DFT results

DFT-HSE06 run on C₉H₁₃ClO₄ [P2₁] finished: calculated minimum direct band gap = 5.31 eV, calculated band gap including spin-orbit coupling = 5.18 eV
DFT-r2SCAN run on Nb2CrMn [P4/mmm] finished: Nb–Cr nearest-neighbor distance = 2.66 Å, Nb–Mn nearest-neighbor distance = 2.66 Å
SevenNet-l3i5 (machine-learned potential) run on Fe3Co3Ni [R3m] finished: bulk modulus K = 198 GPa
DFT-PBEsol run on Y₂Zn₂Al [P4/mbm], (100)-oriented surface, 13.8 Å film finished: density of states within about 0.2 eV of the Fermi energy = 0.944 states/eV per atom